Cr2V3O12 (Pbcn), (001) surface / PET-MAD / adsorption energy of whole H2 by a learned potential, which relaxed the structures -0.05 eV